First-principles data

| compound | symmetry | method | V/N [A^3/atom] |
|---|---|---|---|
| UPb2K2Se6 | C2/m | r2SCAN+rVV10 | 32.3 |